Formula	Symmetry	Case	Functional	Result
Cr₃SeI₆Br	P3m1	-	r²SCAN+U+rVV10	site moments (Cr) 3.11 μB; site moments (Se) -0.28 μB; site moments (Br) -0.05 μB
Co2C	Pnnm	-	r2SCAN meta-GGA	net moment 0.00 μB per atom
GaAs₀.₅₀₉P₀.₄₉₁	F-43m	random mixed crystal	r2SCAN meta-GGA	mean nearest neighbour distances (Ga–P) 2.37 Å; mean nearest neighbour distances (Ga–As) 2.44 Å
PuErRb₂Te₄	P2/m	-	r²SCAN+rVV10	volume 37.3 Å³ per atom
Ca6Si2NH	P21/c	-	HSE06 hybrid DFT	calculated least direct gap 1.36 eV; calculated band gap with spin-orbit coupling 1.35 eV
Ca4Mg3Cu	P4/mmm	-	r2SCAN meta-GGA	shear modulus 13.2 GPa; Young's modulus 34.3 GPa; Poisson ratio 0.30; density 2.14 g/cm³; hydrostatic bulk modulus 28.7 GPa; universal anisotropy index 3.1
CrK₂CsF₆	P2₁/c	-	r²SCAN+U	volume 18.1 Å³ per atom
Zr2Ir2AlGa3	Cm	-	r2SCAN meta-GGA	energy of formation -0.82 eV per atom
Ni₈Fe₂B	Immm	-	r2SCAN meta-GGA	nearest neighbours (Ni–B) 1.94 Å; nearest neighbours (Fe–Ni) 2.45 Å; nearest neighbours (Ni–Ni) 2.45 Å
Cu₄Sc₃Ge₂Si₂	Immm	-	r2SCAN meta-GGA	plasma energy 3.2 eV; root mean square Fermi speed 0.59 ×10⁶ m/s; states of both spins at Fermi level 0.17 per eV per atom; electron phonon coupling lambda 0.13; transport electron phonon coupling 0.14; phonon energy below which half of the transport coupling lies 22 meV
La₂SeS₂	P-3m1	temperature: 300	HSE06+D3	lattice thermal conductivity in its best direction at 300 K by the Boltzmann equation in HSE06 5.01 W/(m K); mean lattice thermal conductivity with one isotope of each element at 300 K by the Boltzmann equation in HSE06 4.49 W/(m K); share of the heat-carrying phonons' scattering that is by four-phonon collisions at 300 K by the Boltzmann equation in HSE06 7.0 %; free path beyond which half of the heat is carried at 300 K by the Boltzmann equation in HSE06 33.6 nm; lattice thermal conductivity along a at 300 K by the Boltzmann equation in HSE06 4.20 W/(m K); lattice thermal conductivity along b at 300 K by the Boltzmann equation in HSE06 4.20 W/(m K)
GaCu₃Pt₁₂	P4/mmm	-	r2SCAN meta-GGA	states at Fermi level with spin-orbit coupling 0.83 per eV per atom